DFT results

## Ba3SrBi2O9 in P-3m1
r2SCAN shifted to the HSE06 gap results
ordinary refractive index at 589 nm: 2.35
index of refraction along c at a wavelength of 589 nm: 2.45

## TaS2Br in Cmcm
r2SCAN+rVV10 shifted to the HSE06 gap results
real part of the refractive index for E ∥ a at 589 nm: 3.53
index of refraction along b at a wavelength of 589 nm: 2.76
index of refraction along c at a wavelength of 589 nm: 3.41

## LiZnP3O9 in P212121
r2SCAN shifted to the HSE06 gap results
real part of the refractive index for E ∥ a at 589 nm: 1.63
index of refraction along b at a wavelength of 589 nm: 1.63
index of refraction along c at a wavelength of 589 nm: 1.64

## ThNd2S5 in Pnma
r2SCAN shifted to the HSE06 gap results
real part of the refractive index for E ∥ a at 589 nm: 2.85
index of refraction along b at a wavelength of 589 nm: 2.87
index of refraction along c at a wavelength of 589 nm: 2.82